formula & symmetry & case & method & shift of the outer F atoms toward the vacuum, relative to the slab midplane [Å] \\
\hline
LiRhF6 & R-3 & (10-14) facet, F termination above F & r2SCAN meta-GGA & 0.05 \\